Crystal	Symmetry	Theory	Result
C9H3BrOS2	P-1	r2SCAN+rVV10	electron effective mass m$_e$* (4° off the b-axis) 5.2 m_0; electron effective mass m* along a direction tilted 13° from the reciprocal axis a* 16 m_0; effective electron mass at 6° to the ab-plane normal 33 m_0
Bi1 La1 Na2 S4	P2/m	r2SCAN+rVV10	electron effective mass along b 0.21 m_0; m$_e$* (2° from [001]) 0.61 m_0; electron effective mass m* along a direction tilted 2° from the reciprocal axis a* 2.3 m_0
Rb2K3TcO6	C2/m	DFT (r2SCAN)	effective mass m$_n$* for electrons 2° away from [101] 1.6 m_0; electron effective mass along b 2.4 m_0; effective mass m$_n$* for electrons 2° away from [10$\bar{1}$] 3.3 m_0
Cd2 K2 O1 Se2	C2/m	r2SCAN+rVV10	m$_e$* (11° from [001]) 0.27 m_0; electron mass transverse to that direction 0.22 m_0
Tm6PuO12	R-3	DFT (r2SCAN)	m$_e$* (∥ ab) 30 m_0; conduction-band effective mass along c 34 m_0
K1 Lu1 Ni1 O3	Cmcm	r2SCAN+U	a-axis electron effective mass 3.6 m_0; conduction-band effective mass along c 19 m_0; electron effective mass along b 21 m_0
C$_{11}$H$_{12}$O$_5$	Cc	r2SCAN+rVV10	electron effective mass along b 8.8 m_0; electron effective mass m* along a direction tilted 18° from the reciprocal axis a* 10 m_0; m$_e$* (18° from [001]) 25 m_0
Co1 Ge1 O1 Se1	Pca2$_1$	DFT (r2SCAN)	electron effective mass along b 1.8 m_0; a-axis electron effective mass 2.7 m_0; conduction-band effective mass along c 10 m_0
Ge1 N4 Si1 Zn2	P2$_1$	DFT (r2SCAN)	electron effective mass along b 0.27 m_0; effective electron mass at 20° to the ab-plane normal 0.28 m_0; effective mass m$_n$* for electrons 20° away from the a axis 0.28 m_0
Gd1 Rb1 S3 Zn1	Cmcm	r2SCAN+rVV10	a-axis electron effective mass 1.0 m_0; conduction-band effective mass along c 2.3 m_0; electron effective mass along b 3.7 m_0
VO2	C2/c	r2SCAN+U	effective mass m$_n$* for electrons 7° away from [101] 2.4 m_0; electron effective mass along b 4.0 m_0; effective mass m$_n$* for electrons 21° away from the a axis 12 m_0
GaS	R3m	r2SCAN+rVV10	m$_e$* (∥ ab) 0.43 m_0; conduction-band effective mass along c 0.60 m_0